Computed values

tritin tetroxide (P2₁/c); r²SCAN+rVV10; unit cell volume 226.0 Å³; number of formula units Z 2; volume per atom 16.14 Å³
Ag₃Au₄Ga₄ (P1̄); r2SCAN; unit cell volume (11 atoms) 190.3 Å³
calcium hydroxide bromide (P6₃mc); r2SCAN; unit cell volume (Z = 2) 138.6 Å³
Al2Si2O7 (C2/m); AM05; unit cell volume 216.0 Å³; number of atoms in the cell 22
Rb₅AuBi₂ (R3̄m); r²SCAN+rVV10; unit cell volume (hexagonal axes, Z = 3) 999.1 Å³
Lu₄Rh₇As₆ (Im3̄m); r2SCAN; unit cell volume (Z = 2) 566.1 Å³
TbTh₂Al₆ (P6/mmm); r2SCAN; unit cell volume 207.8 Å³; number of formula units Z 1
CdZn₄S₅ (R3m); PBEsol; unit cell volume (hexagonal axes) 608.1 Å³; number of formula units Z 3
TaCo2 (Cmmm); PET-OMat-S (machine-learned potential); unit cell volume (Z = 4) 153.1 Å³
Ca2MgAg3 (P-3m1); PET-OMAD-S (machine-learned potential); unit cell volume (12 atoms) 264.6 Å³
Pt (Fm-3m); PBEsol; unit cell volume (4 atoms) 60.09 Å³
CaZn₂As₂ (P3̄m1); PBEsol; unit cell volume 102.0 Å³; number of formula units Z 1; volume per atom 20.40 Å³
LiAcN (P4/nmm); r²SCAN+rVV10; unit cell volume (6 atoms) 126.1 Å³; volume per atom 21.01 Å³
C15 CaNi₂; revPBE; unit cell volume 384.2 Å³; number of atoms in the cell 24; volume per atom 16.01 Å³
NiAgCu₂ (R3m); SevenNet-l3i5 (machine-learned potential); unit cell volume (hexagonal axes, 12 atoms) 161.0 Å³
Cs2ZnF5 (P4/mmm); HSE06; unit cell volume 175.2 Å³; number of atoms in the cell 8
Rh₅Pb₃ (Cmmm); r²SCAN+SOC; unit cell volume (16 atoms) 274.1 Å³; volume per atom 17.13 Å³
Ta₂CoRu₅ (I4/mmm); PBEsol; unit cell volume 222.7 Å³; number of atoms in the cell 16
Tl₂Pt₃SeS₃ (P1̄); r²SCAN+rVV10; unit cell volume (Z = 2) 391.1 Å³; volume per atom 21.73 Å³
Cu₂ScS₃ (R3m); PBE; unit cell volume (hexagonal axes) 328.3 Å³; number of atoms in the cell 18
RbScTi₂O₆ (I4̄2m); MACE-MPA-0 (machine-learned potential); unit cell volume 231.1 Å³; number of atoms in the cell 20
NaBiSe2 (R-3m); PET-OMat-S (machine-learned potential); unit cell volume (hexagonal axes) 331.1 Å³; number of atoms in the cell 12; volume per atom 27.59 Å³
WVSe₂Te₂ (P3m1); SCAN+rVV10; unit cell volume (Z = 1) 137.4 Å³
TaNbCr₄ (F4̄3m); r2SCAN; unit cell volume 327.1 Å³; number of formula units Z 4